Q: What does DFT-r2SCAN give for MgB<sub>4</sub> (magnesium tetraboride) (Pnma)?
A: The shear modulus is 120 GPa and the Young's modulus is 289 GPa.

Task: estimate the r2SCAN+rVV10 result for Cs<sub>2</sub>NdIO<sub>6</sub> (Fm-3m).
Answer: shear modulus 65 GPa and Young's modulus 164 GPa

Q: What does r2SCAN+U give for CrTa2O6 (P21/c)?
A: The shear modulus is 82.2 GPa, the Young's modulus is 212 GPa, the Poisson ratio is 0.29, the density is 8.10 g/cm³, the hydrostatic bulk modulus is 169 GPa and the universal anisotropy index is 0.82.

Q: What does DFT-r2SCAN give for La<sub>3</sub>Ag<sub>2</sub>Au (Cmmm)?
A: The shear modulus is 17.3 GPa, the Young's modulus is 47.3 GPa, the Poisson ratio is 0.37, the density is 8.37 g/cm³, the hydrostatic bulk modulus is 60.5 GPa and the universal anisotropy index is 0.20.

Q: What does DFT-r2SCAN give for CaTa2O6 (P-31m)?
A: The shear modulus is 55.4 GPa, the Young's modulus is 143 GPa, the Poisson ratio is 0.29, the density is 6.91 g/cm³, the hydrostatic bulk modulus is 97.8 GPa and the universal anisotropy index is 1.2.

Q: What does DFT-r2SCAN give for AgPbSeF (P4/nmm)?
A: The shear modulus is 22.6 GPa, the Young's modulus is 60.6 GPa, the Poisson ratio is 0.34, the density is 8.45 g/cm³, the hydrostatic bulk modulus is 62.1 GPa and the universal anisotropy index is 0.20.

Task: estimate the DFT-r2SCAN result for Ga<sub>3</sub>AlO<sub>6</sub> (P-1).
Answer: shear modulus 87.6 GPa, Young's modulus 228 GPa, Poisson ratio 0.30, density 5.42 g/cm³, hydrostatic bulk modulus 187 GPa and universal anisotropy index 0.87

Task: estimate the r2SCAN+rVV10 result for Tl<sub>2</sub>Hg<sub>3</sub>Te<sub>4</sub> (C2/c).
Answer: shear modulus 13 GPa and Young's modulus 32 GPa

Q: What does DFT-r2SCAN give for BiTiSbO<sub>6</sub> (P312)?
A: The shear modulus is 66.5 GPa, the Young's modulus is 174 GPa, the Poisson ratio is 0.31, the density is 6.70 g/cm³, the hydrostatic bulk modulus is 143 GPa and the universal anisotropy index is 0.74.

Task: estimate the DFT-r2SCAN result for ScOs<sub>3</sub>B<sub>4</sub> (Cmcm).
Answer: shear modulus 186 GPa, Young's modulus 465 GPa, Poisson ratio 0.25, density 12.8 g/cm³, hydrostatic bulk modulus 307 GPa and universal anisotropy index 0.11

Q: What does DFT-r2SCAN give for Pd3PtB (Immm)?
A: The shear modulus is 41.1 GPa, the Young's modulus is 115 GPa, the Poisson ratio is 0.40, the density is 12.7 g/cm³, the hydrostatic bulk modulus is 190 GPa and the universal anisotropy index is 0.50.

Q: What does r2SCAN+rVV10 give for HgSnAs<sub>2</sub> (I-42d)?
A: The shear modulus is 25.3 GPa, the Young's modulus is 66.2 GPa, the Poisson ratio is 0.31, the density is 6.93 g/cm³, the hydrostatic bulk modulus is 58.1 GPa and the universal anisotropy index is 0.85.

Q: What does DFT-r2SCAN give for La<sub>2</sub>Ru<sub>4</sub>Ge<sub>3</sub>P (P4mm)?
A: The shear modulus is 74.0 GPa, the Young's modulus is 185 GPa, the Poisson ratio is 0.25, the density is 8.41 g/cm³, the hydrostatic bulk modulus is 120 GPa and the universal anisotropy index is 0.32.

Q: What does DFT-r2SCAN give for Cu3Tm2KSe5 (Cmcm, #63)?
A: The shear modulus is 31.6 GPa, the Young's modulus is 78.9 GPa, the Poisson ratio is 0.25, the density is 6.57 g/cm³, the hydrostatic bulk modulus is 52.0 GPa and the universal anisotropy index is 0.25.

Task: estimate the DFT-r2SCAN result for ZrIrCu<sub>4</sub> (F-43m).
Answer: shear modulus 73.6 GPa, Young's modulus 196 GPa, Poisson ratio 0.33, density 11.3 g/cm³, hydrostatic bulk modulus 194 GPa and universal anisotropy index 0.06

Task: estimate the DFT-r2SCAN result for stannite-type Cu<sub>2</sub>FeGeS<sub>4</sub>.
Answer: shear modulus 34.3 GPa, Young's modulus 90.4 GPa, Poisson ratio 0.32, density 4.33 g/cm³, hydrostatic bulk modulus 82.5 GPa and universal anisotropy index 1.0
Experiment gives it a density of 4.26 g/cm³ (tetragonal, X-ray density).

Q: What does DFT-r2SCAN give for Fe2NiRh5 (I4/mmm)?
A: The shear modulus is 108 GPa, the Young's modulus is 279 GPa, the Poisson ratio is 0.30, the density is 10.8 g/cm³, the hydrostatic bulk modulus is 228 GPa and the universal anisotropy index is 1.0.

Task: estimate the r2SCAN+rVV10 result for Ac<sub>2</sub>O<sub>2</sub>Se (Pnma).
Answer: shear modulus 37 GPa and Young's modulus 98 GPa

Q: What does r2SCAN+U give for SrNi<sub>6</sub>Al<sub>6</sub>TiO<sub>18</sub> (R-3)?
A: The shear modulus is 118 GPa and the Young's modulus is 294 GPa.

Q: What does DFT-r2SCAN give for EuAgAs (P6<sub>3</sub>/mmc)?
A: The shear modulus is 34.7 GPa, the Young's modulus is 86.8 GPa, the Poisson ratio is 0.25, the density is 7.83 g/cm³, the hydrostatic bulk modulus is 53.9 GPa and the universal anisotropy index is 0.40.
Measurements on it find a density of 7.76 g/cm³ (Ni2In type, single crystal, X-ray density, X-ray diffraction).

Task: estimate the DFT-r2SCAN result for LaAl<sub>2</sub> (lanthanum dialuminide) (Imma).
Answer: shear modulus 47 GPa and Young's modulus 113 GPa

Task: estimate the DFT-r2SCAN result for BaLa<sub>2</sub>MgO<sub>5</sub> (Immm).
Answer: shear modulus 56.2 GPa, Young's modulus 145 GPa, Poisson ratio 0.29, density 6.15 g/cm³, hydrostatic bulk modulus 116 GPa and universal anisotropy index 0.73

Task: estimate the DFT-r2SCAN result for La4CoCu2 (C2/m).
Answer: shear modulus 9.8 GPa, Young's modulus 27.3 GPa, Poisson ratio 0.39, density 6.44 g/cm³, hydrostatic bulk modulus 36.6 GPa and universal anisotropy index 4.4

Task: estimate the r2SCAN+rVV10 result for Mg<sub>2</sub>SnSiN<sub>4</sub> (I-42m).
Answer: shear modulus 86 GPa and Young's modulus 220 GPa

Q: What does DFT-r2SCAN give for Zr4Cu3P8 (P-4m2)?
A: The shear modulus is 74.3 GPa, the Young's modulus is 189 GPa, the Poisson ratio is 0.27, the density is 5.66 g/cm³, the hydrostatic bulk modulus is 136 GPa and the universal anisotropy index is 0.10.

Q: What does DFT-r2SCAN give for Li<sub>3</sub>Rh (P6<sub>3</sub>/mmc)?
A: The shear modulus is 14 GPa and the Young's modulus is 37 GPa.

Q: What does r2SCAN+rVV10 give for C<sub>12</sub>H<sub>17</sub>NO<sub>4</sub>S (P2<sub>1</sub>)?
A: The shear modulus is 5.2 GPa, the Young's modulus is 13.5 GPa, the Poisson ratio is 0.31, the density is 1.44 g/cm³, the hydrostatic bulk modulus is 10.8 GPa and the universal anisotropy index is 2.3.

Q: What does r2SCAN+U give for Cr<sub>2</sub>O<sub>5</sub> (dichromium pentoxide) (P2<sub>1</sub>2<sub>1</sub>2<sub>1</sub>)?
A: The shear modulus is 35.4 GPa, the Young's modulus is 84.6 GPa, the Poisson ratio is 0.20, the density is 3.17 g/cm³, the hydrostatic bulk modulus is 45.3 GPa and the universal anisotropy index is 2.3.

Q: What does DFT-r2SCAN give for YbCr2Al20 (Fd-3m)?
A: The shear modulus is 59.3 GPa, the Young's modulus is 146 GPa, the Poisson ratio is 0.23, the density is 3.69 g/cm³, the hydrostatic bulk modulus is 91.3 GPa and the universal anisotropy index is 0.04.

Q: What does r2SCAN+rVV10 give for C<sub>11</sub>H<sub>12</sub>ClN<sub>3</sub>S<sub>2</sub> (P-1)?
A: The shear modulus is 4.8 GPa, the Young's modulus is 12.7 GPa, the Poisson ratio is 0.33, the density is 1.54 g/cm³, the hydrostatic bulk modulus is 11.5 GPa and the universal anisotropy index is 2.2.

Task: estimate the DFT-r2SCAN result for V2SnC MAX phase (P63/mmc).
Answer: shear modulus 81.6 GPa, Young's modulus 204 GPa, Poisson ratio 0.25, density 7.14 g/cm³, hydrostatic bulk modulus 138 GPa and universal anisotropy index 0.02

Task: estimate the DFT-r2SCAN result for ZnTi2B2 (Cmmm, #65).
Answer: shear modulus 152.5 GPa and Young's modulus 356 GPa